DFT results

Compound & Space group & Case & Method & (+/0) CTL below the CBM [eV] \\
\hline
Sr3TeS2 & Immm & Cl_S center & r²SCAN+rVV10 with HSE06 band edges & 0.04 \\